Computed values

Br2 F2 K1 Rb1 (#67), 2:2 superlattice
functional: HSE06
theoretical density: 3.414 g/cm3
mean nearest-neighbor separation: 2.519 angstrom
unit cell dimension a: 5.655 angstrom
unit-cell parameter b: 19.73 angstrom
lattice parameter c: 11.24 angstrom
average distance between Rb and its 5 nearest neighbours: 2.853 angstrom

Hf1 Mg3 Rh4 (#123)
functional: r2SCAN
stiffness matrix element C11: 251 GPa
stiffness matrix element C12: 92.2 GPa
stiffness matrix element C13: 98.7 GPa
stiffness matrix element C33: 229 GPa
stiffness matrix element C44: 79.0 GPa
stiffness matrix element C66: 70.7 GPa

Sb1 Te2 Ti2 (#166)
functional: r2SCAN+rVV10
remark: metallic, and in good metals electrons carry most of the heat
Pugh's ductility index (B/G): 1.70
longitudinal sound velocity: 3.44 km/s
vt: 1.97 km/s
average elastic wave velocity vm: 2.19 km/s
Debye temperature θD: 222 K
lower limit of lattice thermal conductivity: 0.48 W m-1 K-1

Ba2 Bi1 Mg1 Sb1 (#36), point defect C_{Sb}, under the most favorable growth conditions for the defect
functional: r2SCAN+rVV10 with HSE06 band edges
E_form at the VBM (q = +1): 3.38 eV
E_form at the VBM (q = 0): 3.57 eV
E_form at the VBM (q = -1): 4.25 eV

Ca2 N4 Sr1 Te1 (#31)
functional: HSE06
computed bandgap energy: 2.96 eV

C10H12MnN2O8S2 (#14)
functional: r2SCAN+rVV10
stiffness matrix element C46: 4.3 GPa

As1 Ba1 N4 P1 (#9)
functional: r2SCAN
remark: without LO-TO splitting
highest-frequency Γ mode without LO–TO splitting: 1013 cm-1

CsCuC2 (P4/mmm)
functional: r2SCAN
me*: 0.45 m_0

Ga2 Rh1 Sc2 (#127)
functional: r2SCAN
3d orbital population per Sc atom (occupied states): 1.8
Sc 3d-band center vs. EF (occupied states): -1.70 eV
4d orbital population per Rh atom (occupied states): 8.4
Rh 4d-band center vs. EF (occupied states): -2.11 eV
4s orbital population per Ga atom (occupied states): 1.2
Ga 4s-band center vs. EF (occupied states): -6.58 eV

Y2ZnSe4 spinel, point defect F_{Se}
functional: HSE06
(0/1+) defect level above the top of the valence band: 1.04 eV
(0/1+) defect level below the bottom of the conduction band: 0.01 eV

tetragonal TlSe
functional: BEEF-vdW
unit cell dimension a: 8.336 angstrom
lattice parameter c: 7.242 angstrom
measured: a = 8.03, c = 7.01 Å (tetragonal)

As2 Ga2 In2 P1 Sb1 (#6)
functional: MS0
remark: doubtful: the gap is so narrow that the bands may be crossed or inverted
computed bandgap energy: 0.06 eV

Cl1 In1 S4 Sb2 (#12), point defect Ho_{Sb}, 4i site, fractional coordinates 0.2, 0, 0.1, growth regime where this defect forms most readily
functional: r2SCAN+rVV10 with HSE06 band edges
remark: further charges may be stable
E_form at the VBM (q = +1): 0.88 eV
E_form at the VBM (q = 0): 0.85 eV

RbK2TbV2O8 (P-3m1)
functional: r2SCAN
remark: 4f levels left out
distance to the convex hull: 0.0 meV per atom
theoretical density: 3.91 g/cm3

boron phosphide (110) (F-43m) grown on beryllium oxide (11-20) (P6_3mc)
functional: r2SCAN+rVV10 with HSE06 band edges
ΔEv (BP relative to BeO): 2.73 eV
ΔEc (BP relative to BeO): -4.91 eV

V3Rh5Pd (P63/mcm)
functional: r2SCAN
magnetic moment on the vanadium atom: 0.67 μ_B
magnetic moment on the palladium atom: 0.06 μ_B

Ag1 Ru4 Ti5 (#123)
functional: r2SCAN
R at λ = 450 nm: 59 %
R at λ = 550 nm: 57 %
R at λ = 633 nm: 55 %
R at λ = 650 nm: 54 %

Ba1 Ca5 Te6 (#12)
functional: HSE06
optical dielectric constant: 5.75
refractive index n: 2.40
Δn: 0.001
R (below Eg): 0.169
αe: 59.4 Å³ per formula unit

Ca1 Cu6 Ge2 (#123)
functional: r2SCAN
ħω_p: 5.66 eV
r.m.s. Fermi speed: 8.16 ×10⁵ m/s
ρλ: 12.9 ×10⁻¹⁶ Ω m²
minimum plasma frequency: 5.00 eV
max. plasma freq.: 5.96 eV
resistivity scaling figure of merit ρλ for the best axis: 11.4 ×10⁻¹⁶ Ω m²

Na5 Np1 O4 (#12)
functional: HSE06
computed bandgap energy: 0.56 eV

Dy1 Fe6 Ga6 (#71)
functional: r2SCAN
remark: 4f moments left out
magnetization M: 1.01 Bohr magnetons per atom

Mn1 Rb1 Sc1 Te3 (#63)
functional: r2SCAN
antiferromagnetic transition temperature: 135 K
magnetic ordering temperature in the mean-field approximation: 262 K
Weiss temperature: -320 K
magnon band width: 32 meV
maximum spin-wave velocity: 21 km/s

HgScAu2Si2 (P-6m2)
functional: PET-OMAD-S (machine-learned potential)
C44: 26.80 GPa
Poisson's ratio (Voigt–Reuss–Hill average): 0.336
polycrystalline longitudinal sound velocity: 3.760 km/s
transverse acoustic velocity vT in polycrystalline form: 1.869 km/s
θD from elastic constants: 239.1 K

Ba2 Ge1 Te5 (#8), absolute temperature 300 K
functional: r2SCAN+rVV10
intragrain lattice thermal conductivity along a for a grain size of 100 nm: 0.31 W m-1 K-1
b-axis lattice thermal conductivity of a single 100 nm grain: 0.47 W m-1 K-1
κL along c in a single 100 nm grain: 0.30 W m-1 K-1